DFT results

Crystal; Method; Undoped Seebeck coefficient at 300 K [μV K⁻¹]; Undoped Seebeck coefficient at 600 K [μV K⁻¹]; Undoped Seebeck coefficient at 900 K [μV K⁻¹]
half-Heusler NiSnTi; HSE06 + spin-orbit coupling; -385; -174; -111